DFT results

Experiment gives SnO2 (P42/mnm) a band gap of 3.6 eV (rutile, single crystal). With GW (G₀W₀@r2SCAN), we obtain for rutile SnO2 [P4_2/mnm] a theoretical band gap of 3.0 eV.
With HSE06 hybrid DFT, we obtain for AlBiCl4 [R3] a theoretical band gap of 2.6 eV.